Calculated properties

PBEsol, harmonic run on lithium radium fluoride LiRaF3 (No. 221) finished: ratio of the lowest phonon gap's upper edge to its lower (1 if there is no gap) by PBEsol = 1, zero-point energy by PBEsol = 41.5 meV per atom, vibrational entropy at 298 K by PBEsol = 142.0 J/(mol K)
PBEsol, harmonic run on B2 ScIr (No. 221) finished: ratio of the lowest phonon gap's upper edge to its lower (1 if there is no gap) by PBEsol = 1.35, zero-point energy by PBEsol = 33.7 meV per atom, vibrational entropy at 298 K by PBEsol = 63.6 J/(mol K)
PBEsol, harmonic run on Zr5TiO2 (P2221) finished: ratio of the lowest phonon gap's upper edge to its lower (1 if there is no gap) by PBEsol = 1.45, zero-point energy by PBEsol = 44.1 meV per atom, vibrational entropy at 298 K by PBEsol = 214.4 J/(mol K)
PBEsol, harmonic run on barium lutetium ruthenium germanide BaLuRu4Ge4 (No. 123), element: Lu finished: ratio of the lowest phonon gap's upper edge to its lower (1 if there is no gap) by PBEsol = 1, zero-point energy by PBEsol = 31.5 meV per atom, vibrational entropy at 298 K by PBEsol = 344 J/(mol K), harmonic heat capacity at 298 K by PBEsol = 233 J/(mol K), mean frequency of Lu's vibrations by PBEsol = 65 cm⁻¹, root-mean-square displacement of Lu along one axis at 298 K by PBEsol = 0.104 Å
PBEsol, harmonic run on ZrNiSn half-Heusler, element: Sn finished: ratio of the lowest phonon gap's upper edge to its lower (1 if there is no gap) by PBEsol = 1, zero-point energy by PBEsol = 32.9 meV per atom, vibrational entropy at 298 K by PBEsol = 93.3 J/(mol K), harmonic heat capacity at 298 K by PBEsol = 70.2 J/(mol K), mean frequency of Sn's vibrations by PBEsol = 149 cm⁻¹, root-mean-square displacement of Sn along one axis at 298 K by PBEsol = 0.065 Å
PBEsol, harmonic run on radium barium silver phosphide Ra2BaAg3P3 (No. 189), element: Ba finished: ratio of the lowest phonon gap's upper edge to its lower (1 if there is no gap) by PBEsol = 1.19, zero-point energy by PBEsol = 23.2 meV per atom, vibrational entropy at 298 K by PBEsol = 379.8 J/(mol K), harmonic heat capacity at 298 K by PBEsol = 216.0 J/(mol K), mean frequency of Ba's vibrations by PBEsol = 80 cm⁻¹, root-mean-square displacement of Ba along one axis at 298 K by PBEsol = 0.104 Å
PBEsol, harmonic run on titanium molybdenum tin boride Ti3Mo3Sn2B (No. 189), element: Sn finished: ratio of the lowest phonon gap's upper edge to its lower (1 if there is no gap) by PBEsol = 1.85, zero-point energy by PBEsol = 43.2 meV per atom, vibrational entropy at 298 K by PBEsol = 241.2 J/(mol K), mean frequency of Sn's vibrations by PBEsol = 144 cm⁻¹, mean force constant of Sn by PBEsol = 165 N/m, root-mean-square displacement of Sn along one axis at 0 K by PBEsol = 0.0335 Å
PBEsol, harmonic run on cesium protactinium oxide CsPaO3 (No. 221) finished: ratio of the lowest phonon gap's upper edge to its lower (1 if there is no gap) by PBEsol = 1.81, zero-point energy by PBEsol = 43.0 meV per atom, vibrational entropy at 298 K by PBEsol = 142.0 J/(mol K)
PBEsol, harmonic run on lithium beryllium arsenide LiBe2As2 (No. 164) finished: ratio of the lowest phonon gap's upper edge to its lower (1 if there is no gap) by PBEsol = 1.31, zero-point energy by PBEsol = 51.9 meV per atom, vibrational entropy at 298 K by PBEsol = 124.0 J/(mol K)
PBEsol, harmonic run on Ir-Be-Ga compound Ir2BeGa (No. 225) finished: ratio of the lowest phonon gap's upper edge to its lower (1 if there is no gap) by PBEsol = 1.28, zero-point energy by PBEsol = 39.0 meV per atom, vibrational entropy at 298 K by PBEsol = 117.2 J/(mol K), harmonic heat capacity at 298 K by PBEsol = 90.4 J/(mol K)
PBEsol, harmonic run on cesium lithium aluminum chloride Cs2Li2Al3Cl13 (No. 1) finished: ratio of the lowest phonon gap's upper edge to its lower (1 if there is no gap) by PBEsol = 1.05, zero-point energy by PBEsol = 33.4 meV per atom, vibrational entropy at 298 K by PBEsol = 786 J/(mol K), harmonic heat capacity at 298 K by PBEsol = 454 J/(mol K)
PBEsol, harmonic run on lithium silicide Li7Si2 (No. 164) finished: ratio of the lowest phonon gap's upper edge to its lower (1 if there is no gap) by PBEsol = 1, zero-point energy by PBEsol = 53.9 meV per atom, vibrational entropy at 298 K by PBEsol = 189.0 J/(mol K), harmonic heat capacity at 298 K by PBEsol = 188.1 J/(mol K)
PBEsol, harmonic run on La3LuO4Br4 (No. 99) finished: ratio of the lowest phonon gap's upper edge to its lower (1 if there is no gap) by PBEsol = 1.43, zero-point energy by PBEsol = 38.6 meV per atom, vibrational entropy at 298 K by PBEsol = 397 J/(mol K), harmonic heat capacity at 298 K by PBEsol = 268 J/(mol K)
PBEsol, harmonic run on Sc3CdO (Pm-3m), element: Cd finished: ratio of the lowest phonon gap's upper edge to its lower (1 if there is no gap) by PBEsol = 1.18, zero-point energy by PBEsol = 43.1 meV per atom, vibrational entropy at 298 K by PBEsol = 134.5 J/(mol K), mean frequency of Cd's vibrations by PBEsol = 113 cm⁻¹, mean force constant of Cd by PBEsol = 90 N/m, root-mean-square displacement of Cd along one axis at 0 K by PBEsol = 0.0375 Å
PBEsol, harmonic run on hexagonal antiperovskite Ba3SbN finished: ratio of the lowest phonon gap's upper edge to its lower (1 if there is no gap) by PBEsol = 1.29, zero-point energy by PBEsol = 22.8 meV per atom, vibrational entropy at 298 K by PBEsol = 226.5 J/(mol K), harmonic heat capacity at 298 K by PBEsol = 119.5 J/(mol K)
PBEsol, harmonic run on Li4CaEuPb2 (P4/mmm) finished: ratio of the lowest phonon gap's upper edge to its lower (1 if there is no gap) by PBEsol = 2.1, zero-point energy by PBEsol = 35.4 meV per atom, vibrational entropy at 298 K by PBEsol = 278.4 J/(mol K), harmonic heat capacity at 298 K by PBEsol = 181.6 J/(mol K)